Calculations on a (10-14) slab of BeB12C2 [R-3m, no. 166] (3 B termination above 3 B and C and, on the other side, Be termination above 3 B) with r²SCAN yield an azimuthally averaged mean surface stress (tensile > 0) of 0.2 N/m.